Computed values

Ru₂Co₂Ni [I4mm, tetragonal]; PBEsol (remark: doubtful; another spin order may be lower); net moment per formula unit 1.52 μB
CsAs₄O₆F [C2/m, monoclinic]; r2SCAN+rVV10; net moment per formula unit 0.00 μB
Bi₂O₂S [Pnnm, orthorhombic]; r2SCAN; net moment per formula unit 0.00 μB
NaCu₃F₆ [Cmmm, orthorhombic]; r2SCAN; net moment per formula unit 2.0 μB
KNa₂Li(SO₄)₂ [C2/c, monoclinic]; r2SCAN; net moment per formula unit 0.00 μB
MgCr₆Ge₆ [Amm2, orthorhombic]; r2SCAN; net moment per formula unit 0.00 μB
L12 TiPt3 [Pm-3m]; PBEsol; net moment per formula unit 0.00 μB
Sc₂Mo₃O₁₂ [Pbcn, orthorhombic]; r2SCAN; net moment per formula unit 0.00 μB
KGdThTe6 [Amm2]; r2SCAN+rVV10; net moment per formula unit 7.00 μB
NiMn₂TiO₆ [R3, rhombohedral]; LDA; net moment per formula unit 3.70 μB
Cs₂KI₃ [C2/m, monoclinic]; HSEsol; net moment per formula unit 0.00 μB
NaMoTl₂F₆ [Fm3̄m, cubic]; HSE06; net moment per formula unit 3.0 μB
Al₆ON₃ [P3m1, trigonal]; r2SCAN; net moment per formula unit 0.00 μB
Sr₂InIrO₆ [C2/m, monoclinic]; r2SCAN; net moment per formula unit 0.00 μB
Ba₂MnO₃ [P3̄m1, trigonal]; PBEsol+SOC (remark: another spin order may be lower); net moment per formula unit 5.00 μB
ErFe₂B₂ [I4/mmm, tetragonal]; HSE06 (remark: other calculations of this phase find no net moment); net moment per formula unit 5.49 μB